Calculated properties

| compound | space group | functional | remark | energy liberated by reaction with solid Al [eV per Al atom] |
|---|---|---|---|---|
| Ta3WCN3 | Pmm2 | r²SCAN | the crystal is unstable | 1.87 |